Computed values

r²SCAN+rVV10 run on K3Ac3PaS8 (R-3m) finished: energy above the convex hull = 50 meV atom⁻¹, E_coh = 5.17 eV atom⁻¹, ρ = 4.46 g/cm^3, formation enthalpy with spin-orbit coupling = -2.117 eV atom⁻¹
r2SCAN meta-GGA run on Li2LaPrO2Se2 (P4mm) (remark: 4f levels left out) finished: energy above the convex hull = 0.0 meV atom⁻¹, ρ = 5.33 g/cm^3
r2SCAN meta-GGA run on LaTiF7 (P21/c, no. 14) finished: energy above the convex hull = 0.0 meV atom⁻¹, E_coh = 5.69 eV atom⁻¹, ρ = 3.80 g/cm^3
r²SCAN+rVV10 run on C10H8N6Se2Zn (C2/c, no. 15) finished: energy above the convex hull = 334 meV atom⁻¹, E_coh = 4.77 eV atom⁻¹, ρ = 2.06 g/cm^3
r²SCAN+rVV10 run on Sr2ScSb2 (Ibam, no. 72) finished: energy above the convex hull = 74 meV atom⁻¹, E_coh = 3.84 eV atom⁻¹, ρ = 4.44 g/cm^3, formation enthalpy with spin-orbit coupling = -1.106 eV atom⁻¹
r²SCAN+rVV10 run on CuAuBr4 (C2/c) finished: energy above the convex hull = 28 meV atom⁻¹, E_coh = 2.57 eV atom⁻¹, ρ = 5.85 g/cm^3, formation enthalpy with spin-orbit coupling = -0.258 eV atom⁻¹
r2SCAN meta-GGA run on AgSn(SO4)2 (R-3, no. 148) finished: energy above the convex hull = 108 meV atom⁻¹, E_coh = 4.13 eV atom⁻¹, ρ = 4.59 g/cm^3, formation enthalpy with spin-orbit coupling = -1.227 eV atom⁻¹
r²SCAN+U run on TlBaCeBr6 (P-31c, no. 163) finished: energy above the convex hull = 62 meV atom⁻¹, ρ = 4.23 g/cm^3
r²SCAN+rVV10 run on C13H11NO (P-1, no. 2) finished: energy above the convex hull = 158 meV atom⁻¹, E_coh = 5.23 eV atom⁻¹, ρ = 1.43 g/cm^3
r2SCAN meta-GGA run on LaAgO2 (R-3m) finished: energy above the convex hull = 23 meV atom⁻¹, E_coh = 5.49 eV atom⁻¹, ρ = 5.95 g/cm^3
r²SCAN+rVV10 run on EuHgGeSe4 (Ama2) finished: energy above the convex hull = 0.0 meV atom⁻¹, E_coh = 3.47 eV atom⁻¹, ρ = 6.54 g/cm^3, formation enthalpy with spin-orbit coupling = -0.894 eV atom⁻¹ [lab value: density 6.606 g/cm³ (orthorhombic, calculated from X-ray cell)]
r²SCAN+rVV10 run on C8H11Cl2NPtSe (P-1, no. 2) finished: energy above the convex hull = 164 meV atom⁻¹, E_coh = 4.50 eV atom⁻¹, ρ = 2.90 g/cm^3, formation enthalpy with spin-orbit coupling = -0.179 eV atom⁻¹
r2SCAN meta-GGA run on SrLa3MgAlO8 (Amm2, no. 38) finished: energy above the convex hull = 5 meV atom⁻¹, E_coh = 6.43 eV atom⁻¹, ρ = 6.17 g/cm^3
r²SCAN+rVV10 run on Rb2YPuTe4 (P2/m, no. 10) finished: energy above the convex hull = 0.0 meV atom⁻¹, E_coh = 4.02 eV atom⁻¹, ρ = 5.59 g/cm^3, formation enthalpy with spin-orbit coupling = -1.539 eV atom⁻¹
r²SCAN+rVV10 run on C10H8Ag3ClN2O4S2 (C2/c, no. 15) finished: energy above the convex hull = 508 meV atom⁻¹, E_coh = 4.48 eV atom⁻¹, ρ = 3.02 g/cm^3
r²SCAN+rVV10 run on PtP4F12 (I-43m, no. 217) finished: energy above the convex hull = 18 meV atom⁻¹, E_coh = 4.31 eV atom⁻¹, ρ = 3.51 g/cm^3, formation enthalpy with spin-orbit coupling = -2.491 eV atom⁻¹
r²SCAN+rVV10 run on TlErTe2 (R-3m, no. 166) (remark: 4f levels left out) finished: energy above the convex hull = 0.0 meV atom⁻¹, ρ = 7.78 g/cm^3, formation enthalpy with spin-orbit coupling = -1.179 eV atom⁻¹ [lab value: density 7.58 g/cm³ (α-NaFeO2 type, X-ray density)]
r²SCAN+rVV10 run on NaLaSn2Se4 (P2/m, no. 10) finished: energy above the convex hull = 74 meV atom⁻¹, E_coh = 4.06 eV atom⁻¹, ρ = 5.38 g/cm^3, formation enthalpy with spin-orbit coupling = -1.165 eV atom⁻¹
r²SCAN+rVV10 run on Na3Sr2EuSb2As (Amm2) finished: energy above the convex hull = 23 meV atom⁻¹, E_coh = 3.06 eV atom⁻¹, ρ = 4.46 g/cm^3, formation enthalpy with spin-orbit coupling = -1.020 eV atom⁻¹
r²SCAN+U run on Th3PuO8 (R-3m, no. 166) finished: energy above the convex hull = 8 meV atom⁻¹, ρ = 10.34 g/cm^3
r2SCAN meta-GGA run on Li3Mg2ReO6 (C2/m) finished: energy above the convex hull = 47 meV atom⁻¹, E_coh = 5.04 eV atom⁻¹, ρ = 5.27 g/cm^3, formation enthalpy with spin-orbit coupling = -2.313 eV atom⁻¹
r²SCAN+rVV10 run on GdZnInSe3 (Cmcm, no. 63) finished: energy above the convex hull = 73 meV atom⁻¹, E_coh = 4.00 eV atom⁻¹, ρ = 5.99 g/cm^3
r2SCAN meta-GGA run on Na4YPu3S8 (R-3m) finished: energy above the convex hull = 0.0 meV atom⁻¹, E_coh = 4.61 eV atom⁻¹, ρ = 5.16 g/cm^3, formation enthalpy with spin-orbit coupling = -1.981 eV atom⁻¹
r2SCAN meta-GGA run on Zn2VO4(OH) (Pnma) finished: energy above the convex hull = 0.0 meV atom⁻¹, E_coh = 4.61 eV atom⁻¹, ρ = 4.50 g/cm^3
r2SCAN meta-GGA run on TlScS2 (P63/mmc, no. 194) finished: energy above the convex hull = 0.0 meV atom⁻¹, E_coh = 4.60 eV atom⁻¹, ρ = 5.61 g/cm^3, formation enthalpy with spin-orbit coupling = -1.556 eV atom⁻¹
r²SCAN+rVV10 run on Fr2Ni3S4 (Fmmm, no. 69) finished: energy above the convex hull = 0.0 meV atom⁻¹, ρ = 5.62 g/cm^3, formation enthalpy with spin-orbit coupling = -0.874 eV atom⁻¹
r²SCAN+U+rVV10 run on KBiCuBr6 (C2, no. 5) finished: energy above the convex hull = 55 meV atom⁻¹, ρ = 4.38 g/cm^3, formation enthalpy with spin-orbit coupling = -0.877 eV atom⁻¹
r2SCAN meta-GGA run on Pb2YTaO6 (C2/m, no. 12) finished: energy above the convex hull = 54 meV atom⁻¹, E_coh = 6.06 eV atom⁻¹, ρ = 9.01 g/cm^3, formation enthalpy with spin-orbit coupling = -2.517 eV atom⁻¹
r2SCAN meta-GGA run on Ca2Cu3O4Br2 (I4/mmm, no. 139) finished: energy above the convex hull = 29 meV atom⁻¹, E_coh = 4.35 eV atom⁻¹, ρ = 4.44 g/cm^3
r²SCAN+rVV10 run on SeS2 (P1, no. 1) finished: energy above the convex hull = 45 meV atom⁻¹, E_coh = 2.91 eV atom⁻¹, ρ = 2.90 g/cm^3
r²SCAN+rVV10 run on C4H6O2N2 (Pc, no. 7) finished: energy above the convex hull = 248 meV atom⁻¹, E_coh = 4.62 eV atom⁻¹, ρ = 1.49 g/cm^3
r²SCAN+rVV10 run on Cs4HgP2S8 (P-1, no. 2) finished: energy above the convex hull = 0.0 meV atom⁻¹, E_coh = 3.36 eV atom⁻¹, ρ = 3.81 g/cm^3, formation enthalpy with spin-orbit coupling = -0.993 eV atom⁻¹